DFT results

Calculations on ZrNiRh2 [P4/mmm] with r²SCAN yield a mean Bader basin volume V_Bader of Zr of 11.8 Å³, a mean Bader basin volume V_Bader of Ni of 12.5 Å³ and a mean Bader basin volume V_Bader of Rh of 16.9 Å³.
With r²SCAN, we obtain for Ho3Cu4Sn4 [Immm] a mean Bader basin volume V_Bader of Ho of 17.3 Å³, a mean Bader basin volume V_Bader of Cu of 16.1 Å³ and a mean Bader basin volume V_Bader of Sn of 26.6 Å³.
With r2SCAN+rVV10, we obtain for Fr2NaSbCl6 [Fm-3m] a mean Bader basin volume V_Bader of Fr of 42.4 Å³, a mean Bader basin volume V_Bader of Na of 8.8 Å³, a mean Bader basin volume V_Bader of Sb of 17.9 Å³ and a mean Bader basin volume V_Bader of Cl of 33.0 Å³.
With r2SCAN+rVV10, we obtain for CsZnPS4 [P2_1/m] a mean Bader basin volume V_Bader of Cs of 37.2 Å³, a mean Bader basin volume V_Bader of Zn of 13.8 Å³, a mean Bader basin volume V_Bader of P of 10.2 Å³ and a mean Bader basin volume V_Bader of S of 31.4 Å³.
With r²SCAN, we obtain for ZrPdAs2 [P4/nmm] a mean Bader basin volume V_Bader of Zr of 14.0 Å³, a mean Bader basin volume V_Bader of Pd of 16.1 Å³ and a mean Bader basin volume V_Bader of As of 20.2 Å³.
With r²SCAN, we obtain for SrNi2Sn [R-3m] a mean Bader basin volume V_Bader of Sr of 20.9 Å³, a mean Bader basin volume V_Bader of Ni of 18.9 Å³ and a mean Bader basin volume V_Bader of Sn of 27.4 Å³.
Calculations on Ba4PCl5 [Immm] with r2SCAN+rVV10 yield a mean Bader basin volume V_Bader of Ba of 28.2 Å³, a mean Bader basin volume V_Bader of P of 43.6 Å³ and a mean Bader basin volume V_Bader of Cl of 36.1 Å³.
Calculations on Mg3PtAl3Sn2 [P-62m] with r²SCAN yield a mean Bader basin volume V_Bader of Mg of 6.8 Å³, a mean Bader basin volume V_Bader of Pt of 41.3 Å³, a mean Bader basin volume V_Bader of Al of 10.8 Å³ and a mean Bader basin volume V_Bader of Sn of 42.5 Å³.
Calculations on Sr8Rh3RuO16 [I-4] with r²SCAN yield a mean Bader basin volume V_Bader of Sr of 16.3 Å³, a mean Bader basin volume V_Bader of Rh of 10.7 Å³, a mean Bader basin volume V_Bader of Ru of 9.7 Å³ and a mean Bader basin volume V_Bader of O of 13.2 Å³.
With r²SCAN, we obtain for LaScMg2Ag4 [R-3m] a mean Bader basin volume V_Bader of La of 23.7 Å³, a mean Bader basin volume V_Bader of Sc of 12.0 Å³, a mean Bader basin volume V_Bader of Mg of 7.8 Å³ and a mean Bader basin volume V_Bader of Ag of 30.2 Å³.
With r2SCAN+rVV10, we obtain for CsBeSbTe3 [P21/m] a mean Bader basin volume V_Bader of Cs of 39.2 Å³, a mean Bader basin volume V_Bader of Be of 3.4 Å³, a mean Bader basin volume V_Bader of Sb of 24.6 Å³ and a mean Bader basin volume V_Bader of Te of 46.5 Å³.
Calculations on Ag2Au7Al2 [Imm2] with r²SCAN yield a mean Bader basin volume V_Bader of Ag of 16.3 Å³, a mean Bader basin volume V_Bader of Au of 20.6 Å³ and a mean Bader basin volume V_Bader of Al of 6.8 Å³.